Computed values

| compound | symmetry | functional | remark | result |
|---|---|---|---|---|
| CaSc₂Se₄ | Cmcm | r²SCAN | - | quadrupole coupling size (Sc) 10.1 MHz; highest NQR line (Sc) 2.14 MHz |
| PbRhPuO₆ | P3̄1c | r²SCAN | - | electron mass (in the ab plane) 4.8 m_e |
| YMg(100) on top of Y₃Al₅O₁₂(100) | - | r2SCAN+rVV10 | this method failed a lab check: work of separation | work of separation 2.02 J/m² |
| Co₈Pt₃(001) surface | C2/m | r²SCAN | - | work function 4.51 eV |